DFT results

Formula & Symmetry & Theory & Remark & Result \\
\hline
Na3PaHf2Se6 & C2/m & r2SCAN & - & conventional cell volume (24 atoms) 560.9 Å³; volume per atom 23.37 Å³ \\
Cu2Ga & P-62m & r2SCAN & - & conventional cell volume (Z = 3) 113.0 Å³ \\
Ca2SiSe4 & P2_1/m & r2SCAN & - & conventional cell volume (14 atoms) 359.6 Å³ \\
BiSbSe2Te & C2/m & MACE-MPA-0+D3(BJ) (machine-learned potential) & - & conventional cell volume 582.5 Å³; number of atoms in the cell 20; volume per atom 29.12 Å³ \\
AuHg3 & Pm-3m & PET-OMAD-S (machine-learned potential) & - & conventional cell volume (Z = 1) 81.47 Å³ \\
Hf2TiSiO8 & I-4m2 & PBE & - & conventional cell volume (Z = 2) 281.6 Å³ \\
LaYIn2S6 & Pmn2_1 & LDA & - & conventional cell volume (20 atoms) 432.4 Å³ \\
Pd2PtIn & Pmmn & r2SCAN & - & conventional cell volume (8 atoms) 128.8 Å³; volume per atom 16.10 Å³ \\
Ge2Si & I-4m2 & r2SCAN & - & conventional cell volume 261.6 Å³; number of formula units Z 4 \\
Fe3In & P6_3/mmc & MACE-MPA-0 (machine-learned potential) & - & conventional cell volume 114.1 Å³; number of atoms in the cell 8 \\
Sc3O4 & Fd-3m & r2SCAN & - & conventional cell volume (Z = 8) 694.4 Å³; volume per atom 12.40 Å³ \\
Fe3Ni7 & C2/m & PET-OMat-S (machine-learned potential) & - & conventional cell volume (Z = 2) 221.0 Å³ \\
NbRh5Ge & P4/mmm & r2SCAN & - & conventional cell volume 104.4 Å³; number of formula units Z 1 \\
CaCu2Sn & R-3m & PBEsol & - & conventional cell volume (hexagonal axes) 241.1 Å³; number of atoms in the cell 12; volume per atom 20.09 Å³ \\
CaMg7O2F12 & Pm & LDA & doubtful: the cell isn't fully relaxed & conventional cell volume 233.5 Å³; number of atoms in the cell 22 \\
NaTl2InF6 & R3 & PBE0 & - & conventional cell volume (hexagonal axes) 561.3 Å³; number of atoms in the cell 30; volume per atom 18.71 Å³ \\